Q: What does hybrid DFT (HSE06) give for Na3Rb3As2 (space group R-3m, no. 166)?
A: The unit cell volume (hexagonal axes) is 906.2 Å³ and the number of formula units Z is 3.

Task: estimate the hybrid DFT (HSE06) result for MnCd3Te4 (space group R3m, no. 160).
Answer: volume of the conventional unit cell (hexagonal axes) 833.6 Å³, number of atoms in the cell 24 and volume per atom 34.73 Å³

Task: estimate the r²SCAN+U result for Sr2FeTeO6 (space group P21/c).
Answer: cell volume V 256.6 Å³ and number of formula units Z 2

Task: estimate the DFT (PBE) result for Sn3CoSm2 (space group P6/mmm, no. 191).
Answer: cell volume 301.9 Å³ and number of formula units Z 2

Task: estimate the SG4 result for AlAgSiTe4 (space group I-4, no. 82).
Answer: unit cell volume (Z = 2) 408.1 Å³

Task: estimate the DFT (PBE) result for RuBC (space group P-6m2, no. 187).
Answer: conventional cell volume 27.03 Å³ and number of formula units Z 1

Q: What does DFT (r2SCAN) give for Hf3O4 (space group Imm2, no. 44)?
A: The volume of the conventional unit cell (Z = 22) is 1965 Å³ and the volume per atom is 12.76 Å³.

Task: estimate the DFT (r2SCAN) result for Hf2Si3C5 (space group I-4m2).
Answer: unit cell volume 248.3 Å³ and number of formula units Z 2

Q: What does DFT (r2SCAN) give for ZnIrCo (space group I4mm, no. 107)?
A: The cell volume is 76.86 Å³, the number of atoms in the cell is 6 and the volume per atom is 12.81 Å³.

Task: estimate the DFT (LDA) result for CdNaP (space group P6_3mc, no. 186).
Answer: cell volume 143.2 Å³ and number of formula units Z 2

Q: What does r²SCANh give for GaCa6N5 (space group P6_3/mcm, no. 193)?
A: The volume of the unit cell (Z = 2) is 414.0 Å³.

Q: What does DFT (r2SCAN) give for Ga3NiMg4 (space group Pmm2, no. 25)?
A: The unit cell volume is 141.8 Å³ and the number of atoms in the cell is 8.

Task: estimate the BEEF-vdW result for SnCu4GeTe6 (space group Cm, no. 8).
Answer: unit-cell volume 707.0 Å³ and number of formula units Z 2

Q: What does DFT (r2SCAN) give for Na2KP (space group Fm-3m, no. 225)?
A: The unit cell volume is 367.0 Å³ and the number of formula units Z is 4.

Task: estimate the vdW-DF-cx result for NaCl-type SrTe.
Answer: unit cell volume (Z = 4) 291.2 Å³ and volume per atom 36.40 Å³

Q: What does DFT (PBEsol) give for SnZr5N6 (space group C2/m, no. 12)?
A: The conventional cell volume is 294.2 Å³ and the number of formula units Z is 2.